Simulation summary

With r2SCAN+rVV10, we obtain for CsCeCuI6 (C2) a V_zz at the Cs nucleus of -2.47 ×10²¹ V/m², an asymmetry parameter of the electric field gradient at Cs of 0.97, a magnitude of C_Q(Cs) of 0.205 MHz, a highest-frequency Cs NQR line of 0.039 MHz, a V_zz at the Cu nucleus of 1.39 ×10²¹ V/m² and an asymmetry parameter of the electric field gradient at Cu of 0.64.

With r2SCAN meta-GGA, we obtain for PdAl5 (I4/mcm) a V_zz at the Pd nucleus of 1.98 ×10²¹ V/m², an asymmetry parameter of the electric field gradient at Pd of 0.00, a magnitude of C_Q(Pd) of 31.6 MHz and a highest-frequency Pd NQR line of 9.49 MHz.

With r2SCAN+rVV10, we obtain for Hg2CdF8 (P-1) a V_zz at the Cd nucleus of 4.06 ×10²¹ V/m² and an asymmetry parameter of the electric field gradient at Cd of 0.95.

With r2SCAN meta-GGA, we obtain for Ba3Ge2Si (Pnma) a V_zz at the Si nucleus of -3.91 ×10²¹ V/m² and an asymmetry parameter of the electric field gradient at Si of 0.58.